ordered YGa1.5Al0.5 in Cm, #8
functional: r2SCAN meta-GGA
plasma frequency: 3.84 eV
rms Fermi velocity: 4.81 ×10⁵ m/s
resistivity times mean free path: 16.9 ×10⁻¹⁶ Ω m²
lowest plasma frequency: 3.45 eV
highest plasma frequency: 4.49 eV
resistivity times mean free path along best axis: 11.8 ×10⁻¹⁶ Ω m²

ordered Ta0.5Nb0.5Mo7 in Cmmm, #65
functional: r2SCAN meta-GGA
plasma frequency: 7.53 eV
rms Fermi velocity: 8.30 ×10⁵ m/s
resistivity times mean free path: 7.59 ×10⁻¹⁶ Ω m²
lowest plasma frequency: 7.24 eV
highest plasma frequency: 7.73 eV
resistivity times mean free path along best axis: 7.21 ×10⁻¹⁶ Ω m²

Sc2Fe3Al in R-3m
functional: r2SCAN meta-GGA
plasma frequency: 2.35 eV
rms Fermi velocity: 2.26 ×10⁵ m/s
resistivity times mean free path: 21.0 ×10⁻¹⁶ Ω m²
lowest plasma frequency: 2.20 eV
highest plasma frequency: 2.63 eV
resistivity times mean free path along best axis: 17.6 ×10⁻¹⁶ Ω m²

Sc2Fe2GeSiC in Cm, #8
functional: r2SCAN meta-GGA
plasma frequency: 2.42 eV
rms Fermi velocity: 2.88 ×10⁵ m/s
resistivity times mean free path: 25.9 ×10⁻¹⁶ Ω m²
lowest plasma frequency: 1.79 eV
highest plasma frequency: 2.78 eV
resistivity times mean free path along best axis: 20.0 ×10⁻¹⁶ Ω m²